{"compound": "HgZn3Se3Te", "space_group": "Pm", "system": "S substituting for Se (next to 1 Hg and 3 Zn), 8.33% S", "method": "DFT-HSE06", "theoretical widest gap in the density of states around EF [eV]": 1.081, "theoretical E_gap (HOMO-LUMO) [eV]": 1.081}
{"compound": "CuCd2GaTe4", "space_group": "I-42m, tetragonal", "system": "Zn(Cd), 1 in 8", "method": "DFT-HSE06", "theoretical widest gap in the density of states around EF [eV]": 1.375, "theoretical E_gap (HOMO-LUMO) [eV]": 1.375}
{"compound": "Mo3Re2S7Te3", "space_group": "Cm, monoclinic", "method": "r2SCAN-L", "theoretical widest gap in the density of states around EF [eV]": 0.230, "theoretical E_gap (HOMO-LUMO) [eV]": 0.133}
{"compound": "PbCd2STe2", "space_group": "P3m1, trigonal", "system": "Hg(Cd) (next to 4 Te), 1 in 8", "method": "RS-DDH", "theoretical widest gap in the density of states around EF [eV]": 1.511, "theoretical E_gap (HOMO-LUMO) [eV]": 1.511}
{"compound": "In2Ga2SSe3", "space_group": "P1", "system": "neutral Se vacancy (site 4 of 6), 32-atom cell", "method": "mBEEF", "theoretical widest gap in the density of states around EF [eV]": 0.886, "theoretical E_gap (HOMO-LUMO) [eV]": 0.886}
{"compound": "antifluorite Li2O", "system": "Ru(Li), 1 in 32", "method": "Hartree-Fock", "theoretical widest gap in the density of states around EF [eV]": 11.27, "theoretical E_gap (HOMO-LUMO) [eV]": 11.27, "experiment": "undoped Li2O (Fm-3m): band gap = 8.0 eV (single crystal)"}
{"compound": "Ba2CdSb2", "space_group": "Cmc21, orthorhombic", "method": "SCAN+rVV10", "theoretical widest gap in the density of states around EF [eV]": 0.627, "theoretical E_gap (HOMO-LUMO) [eV]": 0.627}
{"compound": "Be2Cd2Zn3S7", "space_group": "Cm, monoclinic", "system": "Cu(Cd) (site 2 of 2), 1 in 6", "method": "B3PW91", "remark": "doubtful: a hybrid seldom loses a moment, so this one has probably kept a false state from its start", "theoretical widest gap in the density of states around EF [eV]": 2.991, "theoretical E_gap (HOMO-LUMO) [eV]": 0.000, "total spin moment per cell [Bohr magnetons]": 0.000, "maximum spin magnetic moment on a single atom [Bohr magnetons]": 0.002}
{"compound": "TaOI2", "system": "V(Ta)[0] in a sheet, 32-atom cell", "method": "DFT-HSE06", "theoretical widest gap in the density of states around EF [eV]": 0.553, "theoretical E_gap (HOMO-LUMO) [eV]": 0.485, "total spin moment per cell [Bohr magnetons]": 1, "maximum spin magnetic moment on a single atom [Bohr magnetons]": 0.234}
{"compound": "SrZnC2O6", "space_group": "R-3", "system": "Se substituting for O, 1 in 24", "method": "DFT-HSE06", "theoretical widest gap in the density of states around EF [eV]": 4.672, "theoretical E_gap (HOMO-LUMO) [eV]": 4.672}
{"compound": "C2BiO3", "space_group": "C2/m, monoclinic", "system": "V(O)[0] (1-fold site), 36-atom cell", "method": "DSH", "theoretical widest gap in the density of states around EF [eV]": 3.923, "theoretical E_gap (HOMO-LUMO) [eV]": 3.923}
{"compound": "Ge8SSe3Te4", "space_group": "Pm, monoclinic", "system": "S(Ge)[0] (site 4 of 8), 32-atom cell", "method": "DD-r2SCANH+SOC", "theoretical widest gap in the density of states around EF [eV]": 0.333, "theoretical E_gap (HOMO-LUMO) [eV]": 0.333}